Crystal, Space group, Theory, Result
Mn2ScWO6, P1, r2SCAN+U, volume of the unit cell 116.7 Å³; number of formula units Z 1
CdFeOCl₃, "Cmcm, no. 63", r2SCAN+U, volume of the unit cell 490.3 Å³; number of formula units Z 4
epsilon-InSe, "P6̄m2, no. 187", rVV10, volume of the unit cell (Z = 4) 245.3 Å³
TaPt₂Ni, "I4/mmm, no. 139", PBEsol, volume of the unit cell (8 atoms) 114.3 Å³
MgVN2, R-3m, LDA, volume of the unit cell (hexagonal axes) 105.7 Å³; number of atoms in the cell 12; volume per atom 8.809 Å³
YPdAs, "Pnma, no. 62", SevenNet-l3i5 (machine-learned potential), volume of the unit cell 234.5 Å³; number of atoms in the cell 12
Si₃Ge, "Fmm2, no. 42", GFN1-xTB (tight binding), volume of the unit cell 379.2 Å³; number of formula units Z 4; volume per atom 23.70 Å³
SrPdO₃, "Pnma, no. 62", r2SCAN+rVV10, volume of the unit cell 246.0 Å³; number of formula units Z 4